Task: estimate the PBE+D3 result for AlB2-type zirconium boride.
Answer: unit-cell volume (Z = 1) 30.06 Å³